Task: estimate the r2SCAN, for its lowest face result for Ti₄SiN₂ [Cmcm].
Answer: E_surf 1.69 J m⁻² and WF 3.83 eV